orthorhombic Cu₂CdGeSe₂S₂ [Fmm2, orthorhombic] was studied in r2SCAN + SOC (remark: The undoped crystal's own electrons and holes change the coefficient by 10 μV/K or more up to 10¹⁸ per cm³ at 600 K and up to 10¹⁹ at 900 K, and the second set's often at heavier doping and lower temperature too. Those values, of which some even have their sign reversed, hang on the gap, and on giving electrons and holes the same relaxation time. r2SCAN usually makes a gap too narrow. HSE06 gives these bands a gap of 1.19 eV), where its c-axis electrical conductivity per relaxation time σ/τ of the undoped material at 300 K equals 0.00020 ×10¹⁸ per Ω m s, its c-axis electrical conductivity per relaxation time σ/τ of the undoped material at 600 K equals 0.058 ×10¹⁸ per Ω m s and its c-axis electrical conductivity per relaxation time σ/τ of the undoped material at 900 K equals 0.47 ×10¹⁸ per Ω m s.